{"formula": "rhombohedral SbSiTe3", "sg": "#148", "case": "H_i center, growth conditions most conducive to defect formation", "xc": "r2SCAN+rVV10 with HSE06 band edges", "remark": "further charges may be stable", "formation energy with Fermi level at valence band top (charge +1) [eV]": 1.50, "formation energy with Fermi level at valence band top (charge -1) [eV]": 1.70}
{"formula": "CsPu2Br6", "sg": "C2/m", "xc": "r2SCAN+rVV10", "energy above hull [meV/atom]": 30, "cohesive energy [eV/atom]": 3.84, "density [g/cm³]": 4.90, "formation energy with spin-orbit coupling [eV/atom]": -1.885}